rock-salt PbS, interstitial W (W(i)) by r2SCAN+rVV10 with HSE06 band edges (remark: further charges may be stable) → (6+/5+) charge transition level above the VBM 0.07 eV, (6+/5+) charge transition level below the CBM 0.74 eV, (5+/4+) charge transition level above the VBM 0.11 eV, (5+/4+) charge transition level below the CBM 0.70 eV, (4+/3+) charge transition level above the VBM 0.70 eV, (4+/3+) charge transition level below the CBM 0.11 eV
Ba3CaSi2 [Ibam], Fe on Ca's site by r2SCAN with HSE06 band edges (remark: further charges may be stable) → (2+/+) charge transition level above the VBM 0.20 eV, (2+/+) charge transition level below the CBM 0.15 eV